DFT results

According to HLE16, hexagonal NaAgSe in P63/mmc (remark: doubtful) has a mean high-frequency relative permittivity of 5.261 and a n∞ (orientational average) of 2.294.
According to vdW-DF2, a neutral vacant In site in orthorhombic Ti3InO in Cmcm (30-atom cell) has a density of states N(E) averaged over approximately EF ± 0.4 eV of 0.773 states/eV per atom.
According to r²SCAN+U, monoclinic LiNpMo2O8 in C2 has a Vzz at the Li nucleus of -0.06 ×10²¹ V/m², an EFG asymmetry parameter η at the Li site of 0.11, a Li quadrupolar coupling constant CQ (absolute value) of 0.058 MHz and a Li NQR frequency ν_NQR (highest line) of 0.029 MHz.
According to HSE12s, a (101)-oriented tetragonal Mo4BSi surface in P4/mcc (9.2 Å film) (remark: doubtful: it includes the strain energy of another functional's geometry) has a γ_surf of 2.77 J/m².